DFT results

Sr4Al2Ir2SbAsO6 in P4mm | PBEsol | bulk elastic modulus: 105 GPa